Hf3ZrZnGa11 in P4mm by r²SCAN → energy above hull (E_hull) 13 meV per atom, E_coh 4.02 eV atom⁻¹, electronic DOS g(EF) 0.22 per eV per atom, bare Sommerfeld coefficient 8.5 mJ/(mol K²), crystallographic density Dx 9.06 g/cm3, formation energy with SOC -0.428 eV atom⁻¹